Simulation summary

* lithium vanadium disulfide (LiVS<sub>2</sub>) (P6<sub>3</sub>/mmc), temperature: 300, mass of: Li, mass: 23.0: Boltzmann equation in r2SCAN, with Li's mass set to 23 (remark: without scattering by spins) b-direction κ<sub>ph</sub> at 300 K from the Peierls–Boltzmann equation at the r²SCAN level, with one element assigned a different atomic mass 8.98 W/(m K), phonon thermal conductivity in the c direction at 300 K from the BTE with r2SCAN force constants and one element assigned a different mass 3.04 W/(m K)
* Cu2 Ge1 S3 Te1 Zn1(010) surface (Cm): the study of adsorption in HSE06 (starting from r2SCAN's structures) (remark: at this coverage) energy of hydrogen adsorption with the Heyd–Scuseria–Ernzerhof (HSE06) functional 0.91 eV
* YbIr<sub>3</sub>B<sub>2</sub> (ytterbium iridium boride) (P6/mmm): r2SCAN meta-GGA ε<sub>2</sub>^inter(0.5 eV) 50, ε<sub>2</sub>^inter(0.75 eV) 25, ε<sub>2</sub>^inter(1 eV) 17, ε<sub>2</sub>^inter(1.25 eV) 18, ε<sub>2</sub>^inter(1.5 eV) 14, ε<sub>2</sub>^inter(2 eV) 15
* Y<sub>5</sub>Nb<sub>2</sub>O<sub>12</sub> (yttrium niobium oxide) (C2/m): r2SCAN+rVV10 bulk modulus B 165 GPa
* Sc<sub>3</sub>S<sub>2</sub> (scandium sulfide) (R-3m), (0001)-oriented surface, Sc-terminated, with S, Sc and S beneath: r2SCAN meta-GGA Δz of surface Sc (positive away from the slab center) -0.08 Å
* Ge1 Ru2 Sb1 (Pmc2<sub>1</sub>): r2SCAN meta-GGA elastic constant C<sub>44</sub> 75.6 GPa, elastic constant C<sub>55</sub> 120 GPa, elastic constant C<sub>66</sub> 87.9 GPa
* Te (P21): WC (remark: doubtful: it includes the strain energy of another functional's geometry) total-energy difference E − E_P41 8.99 meV/atom
* erbium nickelate (ErNiO<sub>3</sub>) (P2<sub>1</sub>/c): r2SCAN+U average partial charge on erbium by Bader partitioning 2.22 e, average partial charge on nickel by Bader partitioning 1.43 e, average partial charge on oxygen by Bader partitioning -1.21 e